Q: What does r²SCAN+rVV10 give for BiOI(001) with a CoAl(100) overlayer?
A: The shortest interfacial contact distance is 2.55 Å and the interfacial dipole energy is -0.172 eV.

Task: estimate the r²SCAN+D3(BJ)-ATM result for a Zr₂InAl(100) slab in I4̄m2, tetragonal (6.2 Å film).
Answer: work function φ 3.80 eV